Simulation summary

- cubic Zn₃CdTe₄ in P4̄3m, hole-type charge carriers: PBEsol on HSE06 bands + spin-orbit coupling density of states mass of all valleys at 300 K 0.78 m_e, effective density of states at 300 K 1.7 ×10¹⁹ per cm³, modelled Seebeck coefficient at 1e18 per cm3 at 300 K 430 μV/K, modelled highest power factor at 300 K 14 μW/(cm K²), electronic permittivity 7.30, static permittivity 10.0